Simulation summary

Calculations on Nb3Ni2 (I4/mmm) with r²SCAN yield an interband ε2 (3 eV) of 25 and an interband ε2 (5 eV) of 13. With r2SCAN+rVV10, we obtain for Y₅PtTe₄ (I4/mmm, No. 139) an interband ε2 (0.5 eV) of 48, an interband ε2 (0.75 eV) of 24, an interband ε2 (1 eV) of 14, an interband ε2 (1.25 eV) of 9.0, an interband ε2 (1.5 eV) of 6.3 and an interband ε2 (2 eV) of 3.7. Calculations on ScTe3 (P21/m) with r2SCAN+rVV10 yield an interband ε2 (0.5 eV) of 17, an interband ε2 (0.75 eV) of 13, an interband ε2 (1 eV) of 12, an interband ε2 (1.25 eV) of 12, an interband ε2 (1.5 eV) of 12 and an interband ε2 (2 eV) of 9.9. Calculations on Y₂Mo₂Si₂C (C2/m, No. 12) with r²SCAN yield an interband ε2 (3 eV) of 13 and an interband ε2 (5 eV) of 9.8. With r²SCAN, we obtain for SrZn₆Al₄ (P6̄m2, No. 187) an interband ε2 (3 eV) of 12 and an interband ε2 (5 eV) of 2.6. With r²SCAN, we obtain for Ca₃Pt₇B₂ (R3̄m, No. 166) an interband ε2 (0.5 eV) of 47, an interband ε2 (0.75 eV) of 44, an interband ε2 (1 eV) of 50, an interband ε2 (1.25 eV) of 43, an interband ε2 (1.5 eV) of 33 and an interband ε2 (2 eV) of 18. With r²SCAN, we obtain for Ca₂Pd₃As₂ (C2/m, No. 12) an interband ε2 (3 eV) of 10 and an interband ε2 (5 eV) of 6.1. Calculations on DyPt3B (P4mm) with r²SCAN yield an interband ε2 (3 eV) of 16 and an interband ε2 (5 eV) of 7.2. Calculations on Ba₂CaAg₃Sn₄ (P4̄m2, No. 115) with r²SCAN yield an interband ε2 (3 eV) of 8.5 and an interband ε2 (5 eV) of 5.2. Calculations on ScTiBe₂Si₂ (P3̄m1, No. 164) with r²SCAN yield an interband ε2 (3 eV) of 12 and an interband ε2 (5 eV) of 11. With r²SCAN, we obtain for TiMo₃B₄ (Amm2, No. 38) an interband ε2 (3 eV) of 15 and an interband ε2 (5 eV) of 14. Calculations on Ba₂Cu₁₅Zn₂ (R3̄m, No. 166) with r²SCAN yield an interband ε2 (3 eV) of 8.9 and an interband ε2 (5 eV) of 4.8. Calculations on IrCuGa₄ (I4₁/amd, No. 141) with r²SCAN yield an interband ε2 (3 eV) of 14 and an interband ε2 (5 eV) of 5.2. With r²SCAN, we obtain for Pd₄Au₃Bi₂ (C2/m, No. 12) an interband ε2 (3 eV) of 13 and an interband ε2 (5 eV) of 7.2. With r²SCAN, we obtain for Zr₅Cu₄Al (P4/mmm, No. 123) an interband ε2 (0.5 eV) of 76, an interband ε2 (0.75 eV) of 49, an interband ε2 (1 eV) of 36, an interband ε2 (1.25 eV) of 28, an interband ε2 (1.5 eV) of 23 and an interband ε2 (2 eV) of 18. Calculations on Y2MgNi4Sn3 (P-4m2) with r²SCAN yield an interband ε2 (0.5 eV) of 91, an interband ε2 (0.75 eV) of 37, an interband ε2 (1 eV) of 19, an interband ε2 (1.25 eV) of 16, an interband ε2 (1.5 eV) of 16 and an interband ε2 (2 eV) of 11.